Calculated properties

Formula & Space group & Theory & Remark & Result \\
\hline
AlFe$_2$Ge & Fm$\bar{3}$m & r2SCAN & - & maximum local moment m$_{max}$ 1.16 μB; J$_s$ 0.00 T; magnitude of the spin polarization at the Fermi level 0.00 %; energy advantage of parallel spin alignment over the best alternative arrangement -15 meV per magnetic atom \\
ScMgSn2 & I4/mmm & r2SCAN & - & real part of the relative permittivity at 633 nm -3.5; ε$_2$ at 633 nm 32 \\
RbGeSbO5 & Pna21 & r2SCAN & - & shear modulus 49 GPa; Young's modulus 123 GPa \\
CsGdF4 & Pnma & r2SCAN & - & shear modulus 27 GPa; Young's modulus 71 GPa \\
ZnMg$_2$Se$_2$Te & Cmc2$_1$ & PET-MAD-S 1.6 (machine-learned potential) & - & volume per atom 27 Å³/atom \\
Ga$_{27}$As$_{26}$N & F$\bar{4}$3m & r2SCAN + SOC & - & SOC-corrected r2SCAN band gap 0.08 eV \\
Ge$_3$As$_2$P & C2/m & r2SCAN+rVV10 & - & density of states effective mass of holes 0.86 m_e; valence-band effective DOS at 300 K 2e+19 per cm³; VB1–VB2 splitting 0.48 eV \\
Pd$_5$CoAs & P4/mmm & r2SCAN & - & calculated energy gap 0.0 eV \\
GaCuSiSe$_4$ & I$\bar{4}$ & PBEsol & - & ε(0) 11 \\
In$_3$Zr$_7$ & C2/m & r2SCAN & metallic, and in good metals electrons carry most of the heat & Pugh's ductility index (B/G) 2.40; longitudinal speed of sound 4.56 km/s; sound velocity v$_T$ (shear mode) 2.36 km/s; mean sound speed 2.64 km/s; θ$_{Debye}$ 280 K; minimum lattice thermal conductivity κ$_{min}$ 0.65 W/(m K) \\
Er3CrS6 & Pnnm & HSE06 & 4f levels left out & calculated minimum direct band gap 1.28 eV \\
GaAl2N3 & Cm & r2SCAN with the gap of HSE06, with independent particles & - & film extinction coefficient at 193 nm 0.25; index of refraction of the film at 193 nm 2.60 \\